compound; symmetry; case; method; result
La₂YGa₂Al₃O₁₂; I4₁/acd; temperature: 300; r2SCAN meta-GGA; r2SCAN BTE lattice thermal conductivity along c at 300 K 7.51 W/m-K
Na₂SrBe₂F₈; R3̄m; -; SevenNet-0+D3(BJ) (machine-learned potential); "elastic constant C44 11.40 GPa; VRH Poisson's ratio 0.353; longitudinal sound velocity vl (polycrystalline) 4.804 km s⁻¹; S-wave velocity of the polycrystalline material 2.292 km s⁻¹; Debye temperature from elastic constants 338.9 K"
SrAuGa₆; P4/mmm; -; r2SCAN meta-GGA; "stiffness matrix element C11 83.7 GPa; stiffness matrix element C12 56.0 GPa; stiffness matrix element C13 53.4 GPa; stiffness matrix element C33 117 GPa; stiffness matrix element C44 29.0 GPa; stiffness matrix element C66 20.0 GPa"
Zn₃In₂Se₆; P3m1; -; r²SCAN+rVV10; E_f -0.7 eV atom⁻¹